Computed values

MACE-MPA-0 (machine-learned potential) run on TaVSb2O10 in Cm finished: volume of the unit cell = 383.7 Å³, number of atoms in the cell = 28, volume per atom = 13.71 Å³